Zr₂O₂Te [No. 164] | r²SCAN | volume of the conventional unit cell 83.05 Å³ | number of formula units Z 1
Sc2TaAg [P4/mmm] | r²SCAN | volume of the conventional unit cell (4 atoms) 80.04 Å³
Ca₂AgBiSe₄ [No. 10] | PET-MAD-S 1.6 (machine-learned potential) | volume of the conventional unit cell (Z = 1) 206.9 Å³
MnAg7O2 [R-3m] | r²SCAN | volume of the conventional unit cell (hexagonal axes, Z = 3) 456.9 Å³
Al2PAs [R3m] | LAK | volume of the conventional unit cell (hexagonal axes) 265.3 Å³ | number of atoms in the cell 12
La₄P₃S [No. 65] | r2SCAN+rVV10 | volume of the conventional unit cell (16 atoms) 432.6 Å³
SrBi2O6 [P-31m] | r2SCAN+rVV10 | volume of the conventional unit cell 142.0 Å³ | number of formula units Z 1 | volume per atom 15.78 Å³
NiCu₂ [No. 225] | AM05 | volume of the conventional unit cell 156.1 Å³ | number of atoms in the cell 12 | volume per atom 13.01 Å³
kesterite-type Cu₂ZnGeTe₄ | HISS+SOC | volume of the conventional unit cell 435.2 Å³ | number of formula units Z 2
HfTi₂CN₂ [No. 156] | PET-OMat-S (machine-learned potential) | volume of the conventional unit cell 63.49 Å³ | number of atoms in the cell 6
In3GaTe2Se2 [Cm] | PET-OMat-S+D3(BJ) (machine-learned potential) | volume of the conventional unit cell (16 atoms) 501.4 Å³ | volume per atom 31.33 Å³
La₇Nb [No. 225] | LDA | volume of the conventional unit cell 930.2 Å³ | number of atoms in the cell 32
Tl₂CO₃ [No. 193] | MACE-MPA-0 (machine-learned potential) | volume of the conventional unit cell 212.9 Å³ | number of formula units Z 2
ordered NaCl₀.₆I₀.₄ [No. 12] | GGA-PBE | volume of the conventional unit cell 555.0 Å³ | number of atoms in the cell 20
ScPd₂Au [No. 123] | r²SCAN | volume of the conventional unit cell 64.92 Å³ | number of atoms in the cell 4
YCuZnAl₂ [No. 107] | GGA-PBEsol | volume of the conventional unit cell 173.2 Å³ | number of atoms in the cell 10 | volume per atom 17.32 Å³
Cs₃F₂Br [No. 164] | PET-OMat-S (machine-learned potential) | volume of the conventional unit cell (Z = 1) 207.6 Å³
ZnBi₂O₄ [No. 12] | r²SCAN | volume of the conventional unit cell (Z = 2) 210.8 Å³ | volume per atom 15.05 Å³
Ta₃Co₃BeP₂ [No. 189] | r²SCAN | volume of the conventional unit cell (9 atoms) 110.6 Å³
C₁₈H₁₅IF₃NO [No. 1] | SevenNet-l3i5+D3(BJ) (machine-learned potential) | volume of the conventional unit cell (Z = 1) 410.7 Å³ | volume per atom 10.53 Å³
MgZnTe2 [Pmc21] | HSEsol | volume of the conventional unit cell 244.0 Å³ | number of formula units Z 2
Rb₃ReO₄ [No. 44] | r²SCAN | volume of the conventional unit cell (Z = 2) 352.1 Å³
LaPtGa [No. 62] | r²SCAN | volume of the conventional unit cell 259.1 Å³ | number of formula units Z 4
TiTaMoIr [No. 216] | LDA | volume of the conventional unit cell 242.3 Å³ | number of formula units Z 4 | volume per atom 15.14 Å³